Simulation summary

| Compound | Space group | Theory | Strongest infrared line wavenumber [cm⁻¹] | Band strength A of the most intense IR absorption [km/mol] | Total IR intensity [km/mol] | Maximum polar-mode LO frequency ωLO [cm⁻¹] |
|---|---|---|---|---|---|---|
| Co2GeF8 | P-1 | r²SCAN+U and HSE06 | 586 | 451 | 2780 | 690 |